First-principles data

r2SCAN + SOC run on Li2ZnGe [No. 216] finished: Eg (r2SCAN+SOC) = 0.22 eV
r2SCAN + SOC run on Sr4Rh2TiO9 [No. 150] finished: Eg (r2SCAN+SOC) = 2.36 eV
r2SCAN + SOC run on K3Pb2NbS6 [No. 12] finished: Eg (r2SCAN+SOC) = 0.91 eV